Simulation summary

r2SCAN gives HfTaTi$_{3}$Ir (R3m) a unit cell volume (hexagonal axes, 18 atoms) of 311.2 Å³.

PBE predicts that Ti7Rh2B10 (Cmmm) has a unit cell volume (Z = 2) of 376.6 Å³.